First-principles data

amorphous Al3O3N, interstitial Cl, mean over sites, Fermi level at the valence band's top, against Cl2 molecules by HSE06 (remark: this method failed its lab check in oxides; a learned potential made the glass; the carrier often lies away from the defect) -> formation energy (charge +1) 0.18 eV
MgFe2SbO6 (P1) by r²SCAN+U -> bulk modulus 174 GPa
ZrNiGeAs (P4/nmm) by r2SCAN -> volume 16.1 Å³/atom
non-crystalline C0.8Si0.2 (3.013 g/cc) by r²SCAN+rVV10 (remark: a learned potential made the glass) -> harmonic heat capacity (500 K) 1.11 J/(g K), harmonic heat capacity (600 K) 1.23 J/(g K)
Cu2GeS3 (Imm2, no. 44), (010)-oriented surface, top layer CuS, then GeS by r2SCAN -> work function 4.77 eV
Cr2F7 (Imma, no. 74) by r²SCAN+U and HSE06 -> strongest infrared line 497 cm-1, strongest infrared line's intensity 1233 km/mol, total infrared intensity 3817 km/mol, highest polar longitudinal frequency 815 cm-1
FeCrO3 (R-3), (01-12) surface, ending in 2 O over Fe, from the bulk band edges by r²SCAN+U -> surface electron affinity 3.93 eV
MgCdPbHgSe4 (I-4, no. 82), at 1.5 GPa by LDA -> calculated band gap 0.95 eV
In6WO12 (R-3, no. 148), valence-band holes by HSE06 + SOC (remark: The holes are so heavy that they may hop rather than move in bands, which the calculation assumes) -> Seebeck coefficient at 900 K (doping 1e+18 per cm³) 918 μV/K, Seebeck coefficient at 900 K (doping 1e+19 per cm³) 720 μV/K, Seebeck coefficient at 900 K (doping 1e+20 per cm³) 522 μV/K, Seebeck coefficient at 900 K (doping 1e+21 per cm³) 325 μV/K
Ca4RhPd3 (P4/mmm, no. 123), V(Rh)⁰ defect, 32-site supercell by HSE06 -> density of states within about 0.4 eV of the Fermi level 0.303 states/eV per atom
Ti2SiP3 (P-4m2, no. 115) by r2SCAN -> reflectance (450 nm) 52 %, reflectance (550 nm) 53 %, reflectance (633 nm) 50 %, reflectance (650 nm) 49 %
Ba2CaB6O12 (R-3c, no. 167), at a temperature of 300 K by r2SCAN -> isochoric heat capacity 1.99 MJ/(m³ K)